{"compound": "β-Si3N4", "space_group": "P63/m", "system": "Mg on Si's site next to Ti on Si's site", "method": "HSE", "trap level Et − Ev (0/-) [eV]": 1.07, "trap depth Ec − Et (0/-) [eV]": 4.70, "trap level Et − Ev (-/2-) [eV]": 1.33, "trap depth Ec − Et (-/2-) [eV]": 4.45}
{"compound": "Ca3Cu2Zn2As4", "space_group": "P-3m1", "system": "Li_Zn", "method": "r2SCAN with HSE06 band edges", "remark": "Its formation energy is below zero at every Fermi level, so either the crystal takes up this defect in bulk, or a competing phase that would limit it isn't listed", "trap level Et − Ev (0/-) [eV]": 0.01, "trap depth Ec − Et (0/-) [eV]": 0.66}
{"compound": "hexagonal La2O3", "space_group": "P-3m1", "system": "Al on La's site next to Sr on La's site", "method": "r²SCAN", "trap level Et − Ev (0/-) [eV]": 0.23}
{"compound": "rooseveltite (BiAsO4)", "system": "O_i", "method": "DD-RSH-CAM", "trap level Et − Ev (2+/+) [eV]": 1.79, "trap depth Ec − Et (2+/+) [eV]": 4.03, "trap level Et − Ev (+/0) [eV]": 1.87, "trap depth Ec − Et (+/0) [eV]": 3.94, "trap level Et − Ev (0/2-) [eV]": 3.00, "trap depth Ec − Et (0/2-) [eV]": 2.82}